{"compound": "trigonal Zr₂CI₂", "space_group": "P3̄m1", "method": "phonons alone in PBEsol, at 300 K", "electron mean free path at 300 K [nm]": 21.8}
{"compound": "antifluorite disodium selenide", "system": "(110)-plane biaxial strain: -2%", "method": "PBEsol", "polycrystalline longitudinal sound velocity [km/s]": 4.228, "vt (polycrystal) [km/s]": 2.388, "θD from elastic constants [K]": 269.4}
{"compound": "cubic HgNi", "space_group": "Pm3̄m", "method": "PBEsol", "logarithmic average phonon frequency ω_log [meV]": 8.9, "twice the first moment of the Eliashberg function α²F(ω) [meV²]": 35}
{"compound": "cubic aluminium arsenide", "method": "GW (G0W0 from PBE)", "calculated energy gap [eV]": 2.1, "experimental value": "band gap 2.16 eV (298 K)"}
{"compound": "Sm3InC", "space_group": "Pm-3m", "method": "r2SCAN", "remark": "4f moments left out", "magnetic moment [μB per atom]": 0.0}
{"compound": "monoclinic ZnSiPAs", "space_group": "Cc", "system": "substitutional Ge impurity at the Si site, 1/8 substitution", "method": "HSE06@PBE", "calculated largest energy gap near the Fermi level [eV]": 1.804, "calculated E_LUMO − E_HOMO [eV]": 1.804}
{"compound": "cubic ScCuCs₂I₆", "space_group": "Fm3̄m", "method": "r2SCAN+rVV10", "average electron effective mass [m0]": 0.63}
{"compound": "tetragonal Y₂AsPO₈", "space_group": "I4̄m2", "method": "PBEsol", "bulk modulus K [GPa]": 141}